Calculated properties

Sc$_5$CuSe$_8$ (F-43m, No. 216) / DFT (r2SCAN) / largest longitudinal component of the piezoelectric stress tensor in any direction 0.04 C/m² / longitudinal d$_{max}$ 0.7 pC/N / max. shear d coefficient 1.1 pC/N / absolute value of the hydrostatic piezoelectric charge coefficient 0.0 pC/N / highest longitudinal piezoelectric coefficient g 4.9 mV m/N / largest electromechanical coupling k_t² 0.0 %
Bi$_2$La$_4$Te (I-42d, No. 122) / r2SCAN+rVV10 / unsigned quadrupole coupling constant (QCC) of Bi 119 MHz / highest Bi NQR frequency 19.9 MHz / V$_{zz}$ at the Te nucleus 9.07 ×10²¹ V/m² / asymmetry parameter of the electric field gradient at Te 0.00